Computed values

Li2PtO2 [Immm]
functional: PET-OMat-S (machine-learned potential)
unit cell volume (Z = 2): 107.6 Å³
volume per atom: 10.76 Å³

ZrVO4 [P2/c]
functional: r²SCAN+U
volume of the conventional unit cell: 124.9 Å³
number of atoms in the cell: 12
volume per atom: 10.41 Å³

PdPtS4Cl4 [P-1]
functional: HSE06+D3(BJ)
unit cell volume: 199.9 Å³
number of formula units Z: 1
volume per atom: 19.99 Å³

DyPaO4 [P4/mmm]
functional: HSE06 hybrid DFT
cell volume V: 76.14 Å³
number of formula units Z: 1

LiMnMoO4F [Cc]
functional: r²SCAN+U
unit cell volume (32 atoms): 442.6 Å³
volume per atom: 13.83 Å³

krypton (Kr) [R-3m]
functional: r²SCAN+D3(BJ)
unit-cell volume (hexagonal axes): 417.0 Å³
number of atoms in the cell: 9

SnBr2 [Pnnm]
functional: r2SCAN meta-GGA
unit-cell volume (6 atoms): 213.7 Å³
volume per atom: 35.62 Å³

AgAl [P4/mmm]
functional: DFT-LDA
unit-cell volume (Z = 1): 31.55 Å³

zinc-blende cadmium(II) telluride
functional: DFT (PBEsol)
cell volume V (8 atoms): 270.8 Å³

CoPd4Al5 [P4/mmm]
functional: MACE-MPA-0 (machine-learned potential)
unit-cell volume: 137.9 Å³
number of formula units Z: 1

DyCo2SnGe [I4mm]
functional: DFT (PBE)
unit cell volume (10 atoms): 179.0 Å³

RuCoCdAl [P4mm]
functional: DFT (PBE)
cell volume V (Z = 1): 57.99 Å³
volume per atom: 14.50 Å³

K2TaMo5Te6 [Pm]
functional: r2SCAN meta-GGA
volume of the conventional unit cell: 388.5 Å³
number of formula units Z: 1
volume per atom: 27.75 Å³

SnW3O8 [Immm]
functional: DFT (PBEsol)
volume of the conventional unit cell (Z = 2): 277.0 Å³

Pd3Cu [P4/mmm]
functional: HSE06 hybrid DFT
unit cell volume (Z = 1): 57.07 Å³

GaAl3As2Sb2 [Cm]
functional: r²SCAN50
unit-cell volume (16 atoms): 400.8 Å³
volume per atom: 25.05 Å³

AgCuSn [F-43m]
functional: DFT (PBEsol)
volume of the unit cell: 224.2 Å³
number of formula units Z: 4

InGa3S6 [C2/m]
functional: r²SCAN+rVV10
unit-cell volume: 862.0 Å³
number of formula units Z: 4

HfTi2SiC4 [P3m1]
functional: r2SCAN meta-GGA
cell volume (Z = 1): 104.2 Å³

Zr3CN2 [P-3m1]
functional: DFT (PBEsol)
unit cell volume: 72.72 Å³
number of formula units Z: 1
volume per atom: 12.12 Å³

Co2AlGa [P4/mmm]
functional: DFT-LDA
volume of the conventional unit cell: 44.12 Å³
number of formula units Z: 1
volume per atom: 11.03 Å³

NbV2Mo3 [C2/m]
functional: r2SCAN meta-GGA
unit cell volume (12 atoms): 182.1 Å³

Cs2MgSiCl6 [Fm-3m]
functional: r²SCAN+rVV10
volume of the unit cell: 1073 Å³
number of formula units Z: 4
volume per atom: 26.82 Å³

YScCu2Si2 [Imm2]
functional: PET-OMat-S (machine-learned potential)
unit cell volume: 416.5 Å³
number of formula units Z: 4

Sc3Pt4Al7 [C2/m]
functional: r2SCAN meta-GGA
volume of the conventional unit cell: 475.4 Å³
number of atoms in the cell: 28

Fe3Ir [P63/mmc]
functional: r2SCAN meta-GGA
unit-cell volume: 100.5 Å³
number of formula units Z: 2
volume per atom: 12.56 Å³

Y4ZrCu [P4/mmm]
functional: r²SCAN+SOC
cell volume V (6 atoms): 164.7 Å³
volume per atom: 27.45 Å³

HfTiIr4Zn2 [I-4m2]
functional: r2SCAN meta-GGA
conventional cell volume: 474.7 Å³
number of formula units Z: 4

BaCu2As2 [I4/mmm]
functional: HSEsol
unit cell volume (Z = 2): 193.9 Å³
volume per atom: 19.39 Å³

Al3C [R-3m]
functional: r²SCAN+rVV10
unit cell volume (hexagonal axes, Z = 3): 159.6 Å³
volume per atom: 13.30 Å³

Na2FeS2 [Ibam]
functional: r2SCAN meta-GGA
unit cell volume: 406.2 Å³
number of formula units Z: 4
volume per atom: 20.31 Å³

Sc2Zr4O8Se2S [P3m1]
functional: r²SCAN+rVV10
cell volume V (17 atoms): 240.6 Å³